CaGaAlSe4 (P4/nbm), electrons
functional: r2SCAN + SOC
Seebeck coefficient at 600 K (doping 1e+18 per cm³): -546 μV/K
Seebeck coefficient at 600 K (doping 1e+19 per cm³): -355 μV/K
Seebeck coefficient at 600 K (doping 1e+20 per cm³): -200 μV/K
Seebeck coefficient at 600 K (doping 1e+21 per cm³): -87 μV/K

AgZnPO₄ (P2₁/c), hole carriers
functional: r2SCAN + SOC
remark: The holes are so heavy that they may hop rather than move in bands, which the calculation assumes
Seebeck coefficient at 600 K (doping 1e+18 per cm³): 805 μV/K
Seebeck coefficient at 600 K (doping 1e+19 per cm³): 606 μV/K
Seebeck coefficient at 600 K (doping 1e+20 per cm³): 408 μV/K
Seebeck coefficient at 600 K (doping 1e+21 per cm³): 208 μV/K